Computed values

At the r²SCAN+rVV10 level, Rh2ZrS5 in P-3m1 shows a cell volume of 163.9 Å³ and a number of atoms in the cell of 8.
According to r²SCAN+rVV10, YAgTeSe in Cmm2 has a cell volume of 425.4 Å³ and a number of formula units Z of 4.
At the DFT (PBEsol) level, Na$_4$Co$_4$PAs$_3$ in Pmm2, orthorhombic shows a cell volume of 200.4 Å³, a number of atoms in the cell of 12 and a volume per atom of 16.70 Å³.
At the PET-MAD-S 1.6+D3(BJ) (machine-learned potential) level, 6H-cadmium(II) iodide in P$\bar{3}$m1, trigonal shows a cell volume of 319.9 Å³ and a number of formula units Z of 3.
At the HSE06 hybrid DFT level, Cs2Se in Fm-3m shows a cell volume (12 atoms) of 604.2 Å³.
At the r²SCAN+rVV10 level, TlCdF3 in Pm-3m shows a cell volume (5 atoms) of 84.20 Å³.
According to r2SCAN meta-GGA, La2SiON2Cl2 in I-4 has a cell volume of 1197 Å³ and a number of atoms in the cell of 64.
At the WC level, GeS$_2$ (germanium(IV) sulfide) in I$\bar{4}$2d, tetragonal shows a cell volume of 280.7 Å³ and a number of atoms in the cell of 12.